Computed values

rhombohedral Ba2LaSbO6(10-11) surface (R-3), terminated by a half layer of La, with O beneath, from the bulk band edges | r2SCAN | surface ionization energy: 3.23 eV
orthorhombic CdSO4(112) surface (Cmcm), O-terminated, with O and O beneath, from the bulk band edges | HSE06 | surface ionization energy: 9.06 eV
monoclinic LiCaCuSiS4(010) surface (Pc) | r2SCAN | surface ionization energy: 5.27 eV
Sr2CaTeO6 (P21/c), (10-1) surface, ending in O over O, from the bulk band edges | r2SCAN | surface ionization energy: 6.32 eV
Ca2MgTe3 (P-3m1), (01-12) surface | r2SCAN+rVV10 | surface ionization energy: 4.92 eV
tetragonal MgBeSn2P4(110) surface (I-4), BeSnP2-terminated, with P beneath, from the bulk band edges | HSE06 | surface ionization energy: 5.96 eV
orthorhombic ordered Rb0.5Li0.5Br(001) surface (Cmcm), terminated by a half layer of RbLiBr, with Br beneath, from the bulk band edges | r2SCAN+rVV10 | surface ionization energy: 5.88 eV
tetragonal AgMg2GaS4(102) surface (I-42m) | r2SCAN | surface ionization energy: 5.87 eV
monoclinic Cu2HgSiTe2Se2(100) surface (C2), terminated by a half layer of Cu, with Te beneath, from the bulk band edges | r2SCAN+rVV10 | surface ionization energy: 4.56 eV
Sr6CaZr(BO3)6 (R-3), (11-20) surface, ending in O over half a plane of Sr and Sr, from the bulk band edges | r2SCAN | surface ionization energy: 4.42 eV
RuAsTe (P21/c), (100) surface | r2SCAN | surface ionization energy: 5.20 eV
tetragonal Al2SnTe(001) surface (I-42d), terminated by a half layer of Al, with SnTe beneath, from the bulk band edges | HSE06 | surface ionization energy: 5.48 eV
tetragonal ordered BeSe0.5S0.5(102) surface (I-42d) | r2SCAN+rVV10 | surface ionization energy: 6.48 eV
triclinic Ca4HfN4(2-21) surface (P-1), Ca4HfN4-terminated, with Ca4HfN4 beneath, from the bulk band edges | r2SCAN | surface ionization energy: 2.78 eV
triclinic Sr3Ru2O9(110) surface (P-1), O-terminated, with Sr2O4, O and 2 O beneath, from the bulk band edges | r2SCAN | surface ionization energy: 5.16 eV
MgCd3STe3 (R3m), (11-20) surface, 6.7 Å film | HISS | surface ionization energy: 6.27 eV
orthorhombic Na2UO2(BO3) (Cmcm), (110) facet, O-terminated, with O beneath, from the bulk band edges | r2SCAN+U | surface ionization energy: 4.90 eV
monoclinic MgFe2Mo2O8Cl2(111) surface (C2/m) | r2SCAN | surface ionization energy: 4.69 eV
defect chalcopyrite HgAl2Te4(001) surface, terminated by a half layer of Al, with 2 Te beneath, from the bulk band edges | HSE06 | surface ionization energy: 6.40 eV
orthorhombic NaAlF4(001) surface (Cmcm), terminated by a half layer of F, with NaAlF beneath, from the bulk band edges | HSE06 | surface ionization energy: 10.94 eV
Ga5NPAs3 (Cm), (010) surface, 3.8 Å film | r2SCAN | surface ionization energy: 5.76 eV
Zn5Te4Se (P3m1), (10-10) surface, ending in Zn5Te3Se2 over Zn5Te5, from the bulk band edges | r2SCAN+rVV10 | surface ionization energy: 5.27 eV
LaCuTe2 (P2/m), (001) surface | r2SCAN+rVV10 | surface ionization energy: 5.30 eV
orthorhombic Ge3C2(110) surface (Imm2), 11.4 Å thin film | r2SCAN+SOC | surface ionization energy: 4.77 eV
β-Ca3Al2N4(110) surface, Ca-terminated, with N beneath, from the bulk band edges | HSE06 | surface ionization energy: 3.61 eV
orthorhombic KLi2BO3(100) surface (Pnma), K-terminated, with O beneath, from the bulk band edges | r2SCAN | surface ionization energy: 4.57 eV
monoclinic Ba3MoO6(11-1) surface (C2/m), O-terminated, with Ba beneath, from the bulk band edges | HSE06 | surface ionization energy: 4.64 eV
monoclinic Th2HfO6(21-1) surface (P2/c) | r2SCAN | surface ionization energy: 6.34 eV
Ba3Zr2TiO9 (P-3m1), (10-12) surface, ending in half a plane of O over Ba3Zr2TiO3, from the bulk band edges | r2SCAN | surface ionization energy: 6.25 eV
monoclinic InBr3 (C2/m), free-standing 2D crystal, 2-layer-thick film | PBEsol+D3 | surface ionization energy: 7.02 eV
orthorhombic Mg3V2O8(010) surface (Cmce), terminated by a half layer of MgO2, with VO2 beneath, from the bulk band edges | r2SCAN | surface ionization energy: 8.78 eV
trigonal SrAg2S2(0001) surface (P-3m1), 6.9 Å thin film | HISS+SOC | surface ionization energy: 5.20 eV